Calculated properties

[r2SCAN] trigonal MgHfTeO₆ (P3̄1c): number of electrons in occupied 5d states per Hf atom = 1.6, mean energy of the filled hafnium 5d states measured from the valence band edge = -3.15 eV, number of electrons in occupied 5s states per Te atom = 0.7, mean energy of the filled tellurium 5s states measured from the valence band edge = -9.01 eV, number of electrons in occupied 5p states per Te atom = 1.2, mean energy of the filled tellurium 5p states measured from the valence band edge = -5.21 eV
[r2SCAN] monoclinic Ba₂Pd₆ZnSn (C2/m): number of electrons in occupied 5s states per Sn atom = 1.5, DOS-weighted average of E − E_F over occupied Sn 5s states = -7.83 eV, number of electrons in occupied 5p states per Sn atom = 2.9, DOS-weighted average of E − E_F over occupied Sn 5p states = -2.92 eV
[r2SCAN] tetragonal Zn₄Al₅ (I4/mmm): number of electrons in occupied 3d states per Zn atom = 9.9, DOS-weighted average of E − E_F over occupied Zn 3d states = -7.93 eV, number of electrons in occupied 3p states per Al atom = 2.5, DOS-weighted average of E − E_F over occupied Al 3p states = -4.55 eV
[r2SCAN+U] orthorhombic BaHoFe₂O₅ (Pmma): number of electrons in occupied 2p states per O atom = 5.1, mean energy of the filled oxygen 2p states measured from the valence band edge = -3.74 eV